Calculated properties

Er2RhPd in P4/mmm, element: H by r²SCAN -> average binding energy per inserted H atom 0.33 eV